Computed values

At the DFT (PBEsol) level, tetragonal intermetallic In9SnBi2 in No. 123 ((001) plane strained biaxially by -1%) shows a density of states N(E) averaged over approximately EF ± 0.4 eV of 0.492 states/eV per atom. At the HSE06 hybrid DFT level, orthorhombic intermetallic Ag4Zn2InGa in No. 65 shows a lowest zone-center optical phonon frequency (negative if imaginary) of 35.93 cm⁻¹. According to r2SCAN with spin–orbit coupling, holes in AlPSe2S2 in P222 has a thermopower S with 1e+18 carriers/cm³ at room temperature of 562 uV/K, a thermopower S with 1e+19 carriers/cm³ at room temperature of 365 uV/K, a thermopower S with 1e+20 carriers/cm³ at room temperature of 181 uV/K and a thermopower S with 1e+21 carriers/cm³ at room temperature of 44 uV/K. According to GFN1-xTB (tight binding), rhombohedral B2NP in No. 160 ((10-10) plane strained biaxially by +4.5%) has an average volume per atom of 9.6 Å3/atom. According to r2SCAN+U+rVV10, Fe2O(SO4)2·7H2O in P-1 has a magnetic moment per atom of 0.00 Bohr magnetons per atom. According to r2SCAN meta-GGA, orthorhombic intermetallic YSc2Au in No. 71 has an optical reflectivity R at 450 nm of 48 %, an optical reflectivity R at 550 nm of 55 %, an optical reflectivity R at 633 nm of 50 % and an optical reflectivity R at 650 nm of 50 %. At the r2SCAN meta-GGA level, Mn5Fe in C2/m shows a ⟨q_Bader⟩(Mn) of 0.09 e and a ⟨q_Bader⟩(Fe) of -0.43 e. According to r2SCAN meta-GGA, La3Pd4P4 in Immm has a formation enthalpy of -1.26 eV/atom. At the r2SCAN with spin–orbit coupling level, Mn2GaSe4 in Fd-3m shows a spin magnetization of 0.67 T. According to r2SCAN+U, BaCu2Ge3O9·H2O in Cmcm has a calculated E_gap of 2.12 eV. At the r2SCAN meta-GGA level, trigonal scandium aluminum nitride (ScAl13N14) in No. 143 shows a high-frequency dielectric constant ε∞ of 4.38, a min ω_opt(Γ) of 219 cm⁻¹, a highest optical phonon frequency for q → 0 including the nonanalytic term of 908 cm⁻¹ and a mean polar phonon frequency of 617 cm⁻¹. According to GFN1-xTB (tight binding), tetragonal In4NPAs2 in No. 115 has an average volume per atom of 24.2 Å3/atom.